Simulation summary

SiGe [R3m]
functional: Tersoff (force field)
unit-cell volume (hexagonal axes): 893.5 Å³
number of formula units Z: 21
volume per atom: 21.27 Å³

NbW4Co5 [#123]
functional: DFT-PBEsol
unit-cell volume: 130.6 Å³
number of atoms in the cell: 10
volume per atom: 13.06 Å³

Ag2Te2O7 [#74]
functional: DFT-r2SCAN
unit-cell volume (Z = 4): 565.8 Å³

TiTcAl6 [#123]
functional: DFT-r2SCAN
unit-cell volume (8 atoms): 119.8 Å³
volume per atom: 14.97 Å³

CaPr2Te4 [#10]
functional: r²SCAN+rVV10
unit-cell volume (Z = 1): 256.8 Å³

La2CoSb3 [#99]
functional: r²SCAN+rVV10
unit-cell volume: 334.8 Å³
number of formula units Z: 2

TiRh6Ir3 [#12]
functional: DFT-r2SCAN
unit-cell volume (Z = 2): 279.2 Å³

GeSb [R3m]
functional: optB88-vdW
unit-cell volume (hexagonal axes): 362.3 Å³
number of atoms in the cell: 12